Computed values

r²SCAN run on CsBaZnF6 [Imma] finished: Cs 5p electron count per atom (filled states) = 6.0, band center ε_5p − E_VBM of occupied Cs states = -4.55 eV, Ba 5p electron count per atom (filled states) = 5.9, band center ε_5p − E_VBM of occupied Ba states = -8.63 eV, Zn 3d electron count per atom (filled states) = 9.6, band center ε_3d − E_VBM of occupied Zn states = -4.74 eV
r²SCAN run on LaInGa [Imma] finished: density of states at the Fermi level = 0.47 per eV per atom
r²SCAN run on La3Pd5Al6 [Pmmn] finished: cell volume per atom = 20 Å3/atom
r2SCAN+D4 run on CuGa2O3(OH) [Pmn2_1] finished: computed VBM–CBM gap = 1.7 eV